Simulation summary

Q: What does MS-B86bl give for Mn2ZnGa in P4/mmm, no. 123 (remark: doubtful: it includes the strain energy of another functional's geometry)?
A: The enthalpy of formation is -0.14 eV atom⁻¹.

Task: estimate the LAK result for Na7Co2O6 in C2/c, no. 15.
Answer: enthalpy of formation -1.55 eV atom⁻¹